Simulation summary

Sn3S5Te (P3m1) by optB88-vdW → formation energy -0.38 eV per atom
ZrTi2Ni (No. 63) by r2SCAN meta-GGA → formation energy -0.22 eV per atom
ZrTi2Al2 (No. 127) by r2SCAN meta-GGA → formation energy -0.36 eV per atom
TaNbW2C3 (No. 160) by r2SCAN+SOC → formation energy -0.23 eV per atom
SrMgAlNbO6 (F-43m) by r2SCAN meta-GGA → formation energy -3.00 eV per atom
Co2NiMgN (P4/mmm) by GGA-PBEsol → formation energy -0.20 eV per atom
CaGaBi2 (P4/mmm) by r2SCAN+rVV10 → formation energy -0.39 eV per atom
FeIn2TeO8 (Cmmm) by r2SCAN+U → formation energy -1.49 eV per atom
LaxY1−xNbO4 (x = 0.35) (No. 15), disordered solid solution by r2SCAN meta-GGA → formation energy -3.44 eV per atom
Ni2TeSe3S3 (No. 162), 2 + 2 superlattice by r2SCAN meta-GGA (remark: doubtful: it includes the strain energy of another functional's geometry) → formation energy -0.08 eV per atom
CsYSe2 (P-3m1) by HSE06 hybrid DFT → formation energy -1.93 eV per atom
HfPbS3Te (No. 156) by rVV10 → formation energy -0.85 eV per atom